DFT results

SiBr3 (R-3)
functional: PBEsol+D3
hole effective mass m_h* harmonically averaged over directions: 1.636 m0

AgAuICl (Cm)
functional: WC
hole effective mass m_h* harmonically averaged over directions: 1.278 m0

Cd3Be2SSe4 (R3m)
functional: r²SCAN
hole effective mass m_h* harmonically averaged over directions: 0.426 m0

CaB2S4 (I4/m)
functional: rVV10
remark: doubtful
hole effective mass m_h* harmonically averaged over directions: 1.013 m0